Computed values

r2SCAN meta-GGA predicts that stranskiite (CuZn2(AsO4)2) has a bulk modulus of 86 GPa. r2SCAN+U gives Tl2CuMnCl6 (thallium copper manganese chloride) (I4/m, no. 87) a bulk modulus of 31 GPa.